Calculations on rhombohedral RbNiAsO4 in R-3, #148 with r2SCAN+U yield a lead of the lowest order, collinear or not, over parallel spins of 5 meV per magnetic atom.